DFT results

According to DFT (r2SCAN), TaMo2Cr in P4mm has an unscreened plasma energy of the conduction electrons of 5.82 eV, a minimum unscreened plasma energy over polarizations of 5.40 eV, a lowest plasmon energy ħω_pl of 11.25 eV, a solar-weighted absorptance of an optically thick sample of 36 %, a fraction of daylight transmitted by a 10-nm-thick film of 15 % and a hyperbolic spectral bandwidth Δ(ħω) of 0.00 eV.

At the DFT (r2SCAN) level, Ag5SeF2 in Cm shows an unscreened plasma energy of the conduction electrons of 2.75 eV, a minimum unscreened plasma energy over polarizations of 1.97 eV, a lowest plasmon energy ħω_pl of 0.95 eV, an interband absorption edge of 1.05 eV, an above-plasmon transparency window width of 0.11 eV and a solar-weighted absorptance of an optically thick sample of 66 %.

At the DFT (r2SCAN) level, orthorhombic Au<sub>5</sub>Ba<sub>6</sub>As in Immm shows an unscreened plasma energy of the conduction electrons of 2.71 eV, a minimum unscreened plasma energy over polarizations of 2.50 eV, a lowest plasmon energy ħω_pl of 9.31 eV, a LSPR quality factor −ε′/ε″ (λ = 633 nm) of 0.23, a solar-weighted absorptance of an optically thick sample of 53 % and a fraction of daylight transmitted by a 10-nm-thick film of 48 %.

At the DFT (r2SCAN) level, YScRuIn in P4mm shows an unscreened plasma energy of the conduction electrons of 4.22 eV, a minimum unscreened plasma energy over polarizations of 3.88 eV, a lowest plasmon energy ħω_pl of 12.41 eV, a LSPR quality factor −ε′/ε″ (λ = 633 nm) of 0.02, a solar-weighted absorptance of an optically thick sample of 46 % and a fraction of daylight transmitted by a 10-nm-thick film of 27 %.